{"compound": "Y3ZnAg2", "space_group": "P-3m1", "method": "SCAN", "remark": "doubtful: it includes the strain energy of another functional's geometry", "ΔH_mix relative to YAg (Pm-3m) and YZn (Pm-3m) [meV atom⁻¹]": -4.457}